Simulation summary

scandium selenite (space group P6_3/m), point defect Mg_Sc / hybrid DFT (HSE06) (remark: further charges may be stable) / ε(0/-1) − Ev: 0.86 eV / Ec − ε(0/-1): 4.85 eV